With r2SCAN+rVV10, we obtain for ordered SnTe0.5S0.5 (space group R-3m) a mean energy of the filled tellurium 5p states measured from the Fermi level of -3.41 eV, a S 3p electron count per atom (filled states) of 4.6 and a mean energy of the filled sulfur 3p states measured from the Fermi level of -3.98 eV.
With r2SCAN+rVV10, we obtain for BaLaI4 (space group C2/c) a mean energy of the filled iodine 5p states measured from the Fermi level of -5.05 eV.
With r²SCAN, we obtain for Dy5Ge3C (space group P6_3/mcm) a mean energy of the filled carbon 2p states measured from the Fermi level of -1.69 eV.
Calculations on Y6PTe3S2 (space group C2/m) with r2SCAN+rVV10 yield a mean energy of the filled tellurium 5p states measured from the Fermi level of -4.00 eV, a S 3p electron count per atom (filled states) of 4.6 and a mean energy of the filled sulfur 3p states measured from the Fermi level of -5.51 eV.
With r²SCAN, we obtain for ordered Hf0.75Zr0.25As (space group P3m1) a mean energy of the filled arsenic 4p states measured from the Fermi level of -4.14 eV.
With r2SCAN+rVV10, we obtain for RbYbS2 (space group R-3m) a mean energy of the filled sulfur 3p states measured from the Fermi level of -1.68 eV.
With r2SCAN+rVV10, we obtain for Ca2SnBi2 (space group P6_3/mmc) a mean energy of the filled bismuth 6p states measured from the Fermi level of -2.28 eV.
With r²SCAN, we obtain for ordered Hf0.5Ti0.5SiAs (space group P4mm) a mean energy of the filled arsenic 4s states measured from the Fermi level of -10.75 eV, an As 4p electron count per atom (filled states) of 3.5 and a mean energy of the filled arsenic 4p states measured from the Fermi level of -2.87 eV.
With r2SCAN+rVV10, we obtain for La3CBi (space group Pm-3m) a mean energy of the filled bismuth 6s states measured from the Fermi level of -11.18 eV, a Bi 6p electron count per atom (filled states) of 3.6 and a mean energy of the filled bismuth 6p states measured from the Fermi level of -2.82 eV.
Calculations on CsPbCo2Br8 (space group R-3) with r2SCAN+U+rVV10 yield a mean energy of the filled cobalt 3d states measured from the Fermi level of -3.41 eV, a Br 4p electron count per atom (filled states) of 5.5 and a mean energy of the filled bromine 4p states measured from the Fermi level of -1.75 eV.
With r2SCAN+rVV10, we obtain for RbYCuSe3 (space group P2_1/m) a mean energy of the filled selenium 4p states measured from the Fermi level of -1.96 eV.
With r²SCAN, we obtain for Y6BiP2S3 (space group C2/m) a mean energy of the filled phosphorus 3p states measured from the Fermi level of -3.42 eV, a S 3p electron count per atom (filled states) of 4.7 and a mean energy of the filled sulfur 3p states measured from the Fermi level of -5.17 eV.
With r²SCAN, we obtain for Cu3AmTe3 (space group R-3) a mean energy of the filled tellurium 5s states measured from the Fermi level of -11.58 eV, a Te 5p electron count per atom (filled states) of 4.6 and a mean energy of the filled tellurium 5p states measured from the Fermi level of -3.20 eV.
Calculations on HfTiCAs (space group P-3m1) with r²SCAN yield a mean energy of the filled arsenic 4s states measured from the Fermi level of -11.20 eV, an As 4p electron count per atom (filled states) of 3.7 and a mean energy of the filled arsenic 4p states measured from the Fermi level of -3.22 eV.
With r²SCAN, we obtain for SnTa3Se6 (space group P6_3/mcm) a mean energy of the filled selenium 4p states measured from the Fermi level of -3.67 eV.
With r2SCAN+rVV10, we obtain for CsPuCl14 (space group C2) a mean energy of the filled chlorine 3p states measured from the Fermi level of -1.97 eV.